DFT results

1. PdBaAs in P6_3/mmc, hexagonal: r2SCAN+rVV10 Ba 5p orbital occupancy per atom 6.0, DOS-weighted average of E − E_F over occupied Ba 5p states -13.06 eV, Pd 4d orbital occupancy per atom 9.4, DOS-weighted average of E − E_F over occupied Pd 4d states -2.67 eV, As 4s orbital occupancy per atom 1.7, DOS-weighted average of E − E_F over occupied As 4s states -10.36 eV
2. GaZrGe(021) surface in Cmcm, orthorhombic: r2SCAN meta-GGA work function Φ 4.07 eV